{"formula": "Al3Co4Si", "sg": "P4/mmm", "xc": "DFT-LDA", "remark": "doubtful", "unit cell volume (8 atoms) [Å³]": 86.09}
{"formula": "Co2Si5", "sg": "P-3m1", "xc": "r2SCAN meta-GGA", "unit cell volume [Å³]": 374.9, "number of formula units Z": 4}
{"formula": "C2H6N10S2", "sg": "P-1", "xc": "rVV10", "cell volume [Å³]": 212.5, "number of atoms in the cell": 20}
{"formula": "Cu2Ga2LaY2", "sg": "R-3m", "xc": "r2SCAN meta-GGA", "volume of the unit cell (hexagonal axes, Z = 3) [Å³]": 476.7}
{"formula": "AsRuTi", "sg": "P-62m", "xc": "GGA-PBEsol", "unit cell volume (9 atoms) [Å³]": 132.1}
{"formula": "paraelectric hexagonal YMO", "xc": "SevenNet-0 (machine-learned potential)", "cell volume V [Å³]": 130.5, "number of formula units Z": 2, "volume per atom [Å³]": 13.05}
{"formula": "O5Sc2Sr2", "sg": "P4/mmm", "xc": "r2SCAN meta-GGA", "conventional cell volume [Å³]": 129.8, "number of atoms in the cell": 9}
{"formula": "Si2Sn", "sg": "P6/mmm", "xc": "PET-OMat-S (machine-learned potential)", "remark": "doubtful: it relaxed to a cell whose proportions differ from the given one's by over 8%", "cell volume V (3 atoms) [Å³]": 62.83}
{"formula": "In3GaAs4", "sg": "Amm2", "xc": "PET-OMat-S (machine-learned potential)", "cell volume (16 atoms) [Å³]": 451.1}
{"formula": "TiAl3-type InPd3", "xc": "HSE06 hybrid DFT", "unit-cell volume [Å³]": 128.2, "number of formula units Z": 2}
{"formula": "In3N4Zr", "sg": "Pm-3m", "xc": "PET-OMAD-S (machine-learned potential)", "cell volume V (Z = 1) [Å³]": 100.8}
{"formula": "FeIn2SSe3", "sg": "R3m", "xc": "r2SCAN+rVV10", "unit cell volume (hexagonal axes, Z = 3) [Å³]": 533.8}
{"formula": "Al2AsGa4P3Sb2", "sg": "Cm", "xc": "DFT-LDA", "unit cell volume (24 atoms) [Å³]": 544.8, "volume per atom [Å³]": 22.70}
{"formula": "strontium subnitride", "sg": "R-3m", "xc": "r2SCAN+rVV10", "unit cell volume (hexagonal axes) [Å³]": 263.8, "number of formula units Z": 3}
{"formula": "AsAuSr", "sg": "Cmcm", "xc": "optPBE-vdW", "unit cell volume [Å³]": 306.9, "number of atoms in the cell": 12, "volume per atom [Å³]": 25.57}
{"formula": "Cu4Pd3Pt", "sg": "Im-3m", "xc": "r2SCAN+SOC", "unit cell volume [Å³]": 211.8, "number of formula units Z": 2}